DFT results

Li4SO3H4 (Pm) was studied in HSE (remark: doubtful: the cell and its end members may not have kept one structure), where its formation energy referenced to the Ama2 phases of LiOH and LiSH equals 37.76 meV per atom.